We ran r²SCAN on Y6MgSn2S14 in P3, #143 and found that its occupation n_4d per Y atom is 1.7, its occupation n_5s per Sn atom is 1.2, its centroid of the occupied Sn 5s PDOS (E_VBM = 0) is -8.31 eV, its occupation n_5p per Sn atom is 1.9, its occupation n_3p per S atom is 4.8 and its centroid of the occupied S 3p PDOS (E_VBM = 0) is -2.07 eV.
We ran r2SCAN+rVV10 on AgTe in C2/m, #12 and found that its occupation n_4d per Ag atom is 9.8, its occupied Ag 4d band center relative to the Fermi level is -4.42 eV, its occupation n_5s per Te atom is 1.9, its occupied Te 5s band center relative to the Fermi level is -11.28 eV, its occupation n_5p per Te atom is 4.4 and its occupied Te 5p band center relative to the Fermi level is -2.86 eV.
We ran r²SCAN on Ti6Si2S in P-62m and found that its occupation n_3d per Ti atom is 3.0, its occupied Ti 3d band center relative to the Fermi level is -1.81 eV, its occupation n_3p per Si atom is 3.2, its occupied Si 3p band center relative to the Fermi level is -3.25 eV, its occupation n_3p per S atom is 4.5 and its occupied S 3p band center relative to the Fermi level is -6.66 eV.
When Ba(PF6)Cl in R3m, #160 is calculated with r²SCAN, the occupation n_5p per Ba atom is 6.0, the centroid of the occupied Ba 5p PDOS (E_VBM = 0) is -10.42 eV, the occupation n_3p per P atom is 0.8, the centroid of the occupied P 3p PDOS (E_VBM = 0) is -7.42 eV, the occupation n_3p per Cl atom is 5.8 and the centroid of the occupied Cl 3p PDOS (E_VBM = 0) is -0.40 eV.
When Ca3La2Ag4 in P-3m1, #164 is calculated with r²SCAN, the occupation n_5d per La atom is 2.7, the occupied La 5d band center relative to the Fermi level is -1.35 eV, the occupation n_4f per La atom is 0.1, the occupied La 4f band center relative to the Fermi level is -1.72 eV, the occupation n_4d per Ag atom is 9.8 and the occupied Ag 4d band center relative to the Fermi level is -4.96 eV.
We ran r²SCAN on Nb3Rh in Fm-3m and found that its occupation n_4d per Nb atom is 4.2, its occupied Nb 4d band center relative to the Fermi level is -2.39 eV, its occupation n_4d per Rh atom is 8.1 and its occupied Rh 4d band center relative to the Fermi level is -3.58 eV.
When Y3Ni4Ga4 in Immm, #71 is calculated with r²SCAN, the occupation n_4p per Ga atom is 2.5 and the occupied Ga 4p band center relative to the Fermi level is -2.60 eV.
When TlCr2OsO8 in Cmmm, #65 is calculated with r2SCAN+U, the occupation n_6s per Tl atom is 0.8, the occupied Tl 6s band center relative to the Fermi level is -5.98 eV, the occupation n_6p per Tl atom is 0.6, the occupied Tl 6p band center relative to the Fermi level is -4.48 eV, the occupation n_3d per Cr atom is 4.0 and the occupied Cr 3d band center relative to the Fermi level is -2.86 eV.
When Gd(SO4)Cl in P21/c is calculated with r²SCAN, the occupation n_5d per Gd atom is 1.2, the centroid of the occupied Gd 5d PDOS (E_VBM = 0) is -4.02 eV, the occupation n_4f per Gd atom is 7.1, the centroid of the occupied Gd 4f PDOS (E_VBM = 0) is -3.61 eV, the occupation n_3p per S atom is 1.2 and the centroid of the occupied S 3p PDOS (E_VBM = 0) is -7.05 eV.
When NbNi4 in Imma, #74 is calculated with r²SCAN, the occupation n_4d per Nb atom is 4.4, the occupied Nb 4d band center relative to the Fermi level is -3.45 eV, the occupation n_3d per Ni atom is 8.8 and the occupied Ni 3d band center relative to the Fermi level is -2.27 eV.
We ran r²SCAN on LaIr2P in Cmcm, #63 and found that its occupation n_5d per La atom is 2.2, its occupied La 5d band center relative to the Fermi level is -3.41 eV, its occupation n_4f per La atom is 0.2, its occupied La 4f band center relative to the Fermi level is -2.35 eV, its occupation n_5d per Ir atom is 7.9 and its occupied Ir 5d band center relative to the Fermi level is -3.45 eV.
When La3Pd2Ge7 in P2/m is calculated with r²SCAN, the occupation n_4s per Ge atom is 1.4, the occupied Ge 4s band center relative to the Fermi level is -8.32 eV, the occupation n_4p per Ge atom is 2.6 and the occupied Ge 4p band center relative to the Fermi level is -2.83 eV.